Simulation summary

Crystal; Symmetry; Case; Theory; Remark; Result
cubic PtHfSi; F-43m, #216; +2% [001] uniaxial strain, lateral dimensions fixed; r2SCAN meta-GGA; -; calculated minimum direct band gap 2.434 eV
cubic TaRbI6; F-43m, #216; -; r2SCAN+rVV10; -; "ratio of bulk modulus to shear modulus 2.39; longitudinal speed of sound 1.96 km s⁻¹; shear wave velocity 1.02 km s⁻¹; average speed of sound 1.14 km s⁻¹; ΘD 95 K; minimum lattice thermal conductivity κ_min 0.18 W/mK"
cubic HfC (100) on a cubic ErAuSn (100) substrate; -; -; r2SCAN+rVV10; this method failed a lab check: work of separation; work of separation 1.32 J/m2
tetragonal PdCo2La2P4; P-4m2, #115; -; r2SCAN meta-GGA; -; "occupied Pd 4d band center relative to the Fermi level -3.37 eV; number of electrons in occupied 3p states per P atom 3.6; occupied P 3p band center relative to the Fermi level -3.95 eV"
monoclinic ZnGaInO4; P2/m, #10; Zn-on-Ga antisite defect neighboring a Sn-for-Ga substitution, chemically ordered alloy; HSE06 hybrid DFT; -; "E_bind (> 0 is attractive) for Sn_Ga^{+1} + Zn_Ga^{0} → (Sn_Ga–Zn_Ga)^{+1} 0.11 eV; E_bind (> 0 is attractive) for Sn_Ga^{+1} + Zn_Ga^{-1} → (Sn_Ga–Zn_Ga)^{0} 0.55 eV"
Na2LiTaS4; P-42m; -; r2SCAN+rVV10; -; "mean Bader atomic volume of sodium 11.0 Å³; mean Bader atomic volume of lithium 3.8 Å³; mean Bader atomic volume of tantalum 14.7 Å³; mean Bader atomic volume of sulfur 41.5 Å³"
BiPtSbO6; P-31c; -; r2SCAN + spin-orbit coupling; -; undoped Seebeck coefficient at 900 K in the density-of-states scattering model -568 μV K⁻¹
LiSr2Ge; R3m; -; rev-vdW-DF2; the magnetic order is undecided; "highest magnetic moment on any atom 0.04 Bohr magnetons; μ_0M_s 0.04 T; absolute spin polarisation at the Fermi level 45 %"
AuNb2S6; C2/m; -; r2SCAN+rVV10; -; "colour parameter L* 65; a* (CIELAB colour) -1; b* coordinate in CIELAB colour space -2; C* 2"
monoclinic NpCa2K3O6; C2/m, #12; -; r2SCAN+U; -; Np magnetic moment 1.87 Bohr magnetons
rhombohedral SnCr2MnO6; R3, #146; for T = 300 K; r2SCAN+U; -; "lattice thermal conductivity 16 W/mK; lattice thermal conductivity κl in the absence of isotopic disorder 16 W/mK; lattice thermal conductivity at a grain size of 100 nm 7.3 W/mK; lattice component of thermal diffusivity 5.5 mm²/s; volumetric heat capacity at constant volume 2.89 MJ/(m³ K); heat-capacity-weighted phonon–phonon linewidth in per cent of frequency 1.1"
trigonal NiBa3Sb2O9; P-3m1, #164; -; r2SCAN+rVV10; -; "calculated widest DOS gap near the Fermi level EF 0.766 eV; calculated ε(lowest unoccupied) − ε(highest occupied) 0.766 eV"
monoclinic PuBa2Rb3O6; C2/m, #12; -; r2SCAN+U; -; ΔHf -2.52 eV per atom
orthorhombic SnPbS2; Amm2, #38; under biaxial strain of +1% in the (001) plane, other dimensions fixed; r2SCAN+rVV10; -; "directionally averaged hole effective mass (harmonic mean) 0.226 m₀; E_strain 2.064 meV atom⁻¹; average in-plane stress (σxx + σyy)/2 (tensile > 0) 1.302 GPa"
orthorhombic Ti4BaO9; Pmmn, #59; O vacancy, reduced coordinates (0.25, 0.6, 0.94), position 4e; r2SCAN with HSE06 band edges; further charges may be stable; "zero-phonon energy for hole capture at a centre of charge +1 3.64 eV; relaxation energy E_rel (hole capture, initial charge +1) 0.97 eV; mean phonon energy of the q → q + 1 hole-capture transition with q = +1 81 meV; Huang–Rhys factor S (lower bound, hole capture, q = +1) 12.0; classical hole capture barrier (q = +1) 1.86 eV; PL band maximum ħω_max for radiative capture of a VBM hole in charge state +1 2.68 eV"
Mg3Pt4Ag2Ga2Bi; I4/mmm; -; r2SCAN meta-GGA; -; calculated bandgap energy 0.00 eV
rhombohedral Pt3Ca2O8; R-3m, #166; F-for-O substitution, 18h site at (0.15, 0.85, 0.24), in equilibrium with the host's decomposition products; r2SCAN with HSE06 band edges; -; "formation energy E_f of the defect with charge +1 for a Fermi level at the top of the valence band 0.81 eV; formation energy E_f of the defect with charge 0 for a Fermi level at the top of the valence band 2.27 eV; formation energy E_f of the defect with charge -1 for a Fermi level at the top of the valence band 4.36 eV"
tetragonal Sn2Hf2Y2N; I4/mmm, #139; Sn-119 Mossbauer data; r2SCAN meta-GGA; -; "Sn Mössbauer shift δ (w.r.t. CaSnO3 or SnO2) 1.73 mm/s; quadrupole splitting (QS) at the Sn site 0.21 mm/s; electric field gradient Vzz at Sn -2.56 ×10²¹ V/m²; η of the EFG at Sn 0.00"
P-43m Cu3NbS4(110) on R-3c Cr2O3(01-12); -; -; r2SCAN+rVV10; -; "work of separation 0.829 J/m2; minimum interfacial distance 1.90 Å; interfacial dipole 0.621 eV"
monoclinic EuLi2GeSeS3; Cm, #8; -; r2SCAN meta-GGA; -; "energy above the convex hull 4 meV atom⁻¹; E_coh per atom 3.95 eV per atom; crystal density 4.02 g/cm³"
monoclinic ScSbSe3; P2_1/m, #11; -; r2SCAN+rVV10; -; "average on-site force constant of Sc 109 N/m; average on-site force constant of Sb 117 N/m; average on-site force constant of Se 92 N/m"
A-type Tm2SiO5; -; -; r2SCAN meta-GGA; -; "me* (DOS) 0.52 m₀; NC (300 K) 9.3e+18 cm⁻³; gap to the next-higher conduction band 0.52 eV"
orthorhombic Ir2CaSrO6; Amm2, #38; periodic 1/1 multilayer; r2SCAN meta-GGA; -; DOS near EF (about ±0.4 eV) 0.471 states/eV per atom
Tl2ZrBr5I; I4mm; -; r2SCAN meta-GGA; -; directionally averaged hole effective mass (harmonic mean) 0.991 m₀